| compound | space group | theory | remark | result |
|---|---|---|---|---|
| rhombohedral C2Mn3 | R-3c, no. 167 | r²SCAN | - | cell volume V (hexagonal axes) 287.1 Å³; number of atoms in the cell 30; volume per atom 9.570 Å³ |
| triclinic Br2CoO3Sb2 | P-1, no. 2 | r²SCAN+U+rVV10 | - | unit-cell volume 324.3 Å³; number of formula units Z 2 |
| orthorhombic Al2GaN3 | Immm, no. 71 | r²SCAN | - | unit cell volume (12 atoms) 103.5 Å³ |
| Bi2TeI | R-3m | rev-vdW-DF2 | - | volume of the unit cell (hexagonal axes) 908.7 Å³; number of atoms in the cell 24 |
| orthorhombic InPt4 | Imma, no. 74 | PBEsol | - | cell volume (20 atoms) 320.6 Å³; volume per atom 16.03 Å³ |
| Cu2ZnGe2 | P-3m1 | r²SCAN | - | unit cell volume 1236 Å³; number of formula units Z 15 |
| monoclinic CCr4P3 | C2, no. 5 | MACE-MPA-0 (machine-learned potential) | - | cell volume (Z = 4) 343.8 Å³; volume per atom 10.74 Å³ |
| hexagonal Cu4FeIn8Mn3O20 | P-6m2, no. 187 | r²SCAN+U | - | unit cell volume (Z = 1) 455.8 Å³; volume per atom 12.66 Å³ |
| orthorhombic CaGa2Pd2 | Fddd, no. 70 | r²SCAN | - | cell volume (40 atoms) 788.4 Å³; volume per atom 19.71 Å³ |
| Mg2Zn3S2Te3 | R3m | HSE06 | - | volume of the unit cell (hexagonal axes) 800.2 Å³; number of atoms in the cell 30 |
| rhombohedral Cl6FrRu | R-3, no. 148 | PBEsol | not the ground state | conventional cell volume (hexagonal axes, Z = 3) 673.6 Å³ |
| trigonal Au2Ge2SrTh | P-3m1, no. 164 | PBEsol | - | volume of the unit cell (Z = 1) 139.3 Å³ |
| Ti4WGe3 | I4/mcm | PBEsol | - | volume of the unit cell (32 atoms) 492.4 Å³ |
| tetragonal Mn2Zr | I4/mmm, no. 139 | MS-B86bl | - | conventional cell volume 85.04 Å³; number of formula units Z 2 |
| orthorhombic Hf2Mo3Nb6Zr | Cmmm, no. 65 | PBEsol | - | conventional cell volume 428.1 Å³; number of atoms in the cell 24 |
| monoclinic AlBIn2N4 | Pm, no. 6 | MACE-MPA-0 (machine-learned potential) | - | unit cell volume (Z = 1) 92.40 Å³; volume per atom 11.55 Å³ |
| monoclinic Cu2In2SSe4Zn | Cm, no. 8 | HSE06 | - | unit cell volume (Z = 2) 477.0 Å³; volume per atom 23.85 Å³ |
| zinc-blende cadmium monosulfide | - | PBEsol | - | volume of the conventional unit cell (Z = 4) 198.6 Å³ |
| orthorhombic Ag2GeSrTe4 | I222, no. 23 | r²SCAN+rVV10 | - | volume of the unit cell 487.2 Å³; number of atoms in the cell 16 |
| trigonal CSSiZn | P3m1, no. 156 | PBEsol | - | unit cell volume (4 atoms) 55.33 Å³; volume per atom 13.83 Å³ |
| anti-ThCr2Si2-type BiLa2O2 | - | PET-OMat-S (machine-learned potential) | - | volume of the unit cell 238.6 Å³; number of atoms in the cell 10 |
| monoclinic C8H7ClO3 | P21, no. 4 | r²SCAN+rVV10 | - | conventional cell volume (Z = 4) 775.2 Å³; volume per atom 10.20 Å³ |
| trigonal CoCs2F6Li | P-3m1, no. 164 | PBE0-1/3 | - | unit-cell volume 172.5 Å³; number of atoms in the cell 10 |
| monoclinic CsCuF3 | C2/c, no. 15 | r²SCAN | - | cell volume V (Z = 4) 362.8 Å³ |